{"formula": "AgZn2AlTe4", "sg": "I-42m", "case": "Ga substituting for Al, 1 in 4", "xc": "N12", "substitution energy E_sub [eV]": 0.01}
{"formula": "Sr2Pd4InAs3", "sg": "C222", "case": "La substituting for Sr, 1 in 6", "xc": "optB88-vdW", "remark": "doubtful: it includes the strain energy of another functional's geometry", "substitution energy E_sub [eV]": -0.42}
{"formula": "magnesium mercury zinc telluride (Mg₂HgZnTe₄)", "sg": "#6", "case": "Bi substituting for Te (BiTe) (next to 1 Hg, 1 Mg and 2 Zn), 1 in every 16 substituted", "xc": "r²SCAN", "substitution energy E_sub [eV]": 1.95}
{"formula": "potassium calcium cadmium antimonide (K₂CaCdSb₂)", "sg": "#115", "case": "Zn substituting for Cd (ZnCd), 1 in every 4 substituted", "xc": "r²SCAN", "substitution energy E_sub [eV]": 0.45}
{"formula": "L12 MnNi₃", "case": "Ti substituting for Mn (TiMn), 1 in every 8 substituted", "xc": "r²SCAN", "substitution energy E_sub [eV]": -0.78}
{"formula": "Al₃B₂As₅", "sg": "#8", "case": "Ge substituting for As (GeAs) (next to 2 Al and 2 B), 1 in every 25 substituted", "xc": "rSCAN", "remark": "doubtful: it includes the strain energy of another functional's geometry", "substitution energy E_sub [eV]": 1.40}
{"formula": "potassium calcium hafnium selenide (K₂CaHfSe₄)", "sg": "#10", "case": "Sb substituting for Ca (SbCa), 1 in every 4 substituted", "xc": "LDA", "remark": "doubtful: it includes the strain energy of another functional's geometry", "substitution energy E_sub [eV]": 3.89}
{"formula": "Li₂AuSn₂ intermetallic", "sg": "#70", "case": "Pt substituting for Au (PtAu), 1 in every 6 substituted", "xc": "PET-OMat-S (machine-learned potential)", "substitution energy E_sub [eV]": -0.56}